Calculated properties

Q: What does r2SCAN+rVV10 give for PbCu2SiS4 [P3221]?
A: The magnetic moment is 0.00 μB/formula unit.

Task: estimate the r²SCAN result for tetragonal cerium platinum boride CePt3B [#99] (remark: the magnetic order is undecided).
Answer: magnetic moment 0.92 μB/formula unit

Q: What does vdW-DF-cx give for D022 TaPd3 [#139]?
A: The magnetic moment is 0.00 μB/formula unit.

Q: What does r²SCAN give for K2Cr2TiS6 [C2/m]?
A: The magnetic moment is 0.00 μB/formula unit.